DFT results

monoclinic Sc5SiTe5(010) surface [#12] by DFT (r2SCAN) (remark: on (010), N next to Sc, H to Sc and Si) => r2SCAN NH3* dissociation barrier 1.24 eV, activation barrier E_a for dissociative adsorption of NH3(g) calculated with the r2SCAN functional 0.09 eV, final-state energy for NH3 dissociation onto adjacent sites (r2SCAN) -0.41 eV, E_TS for NH3 dissociation in r2SCAN 0.094 eV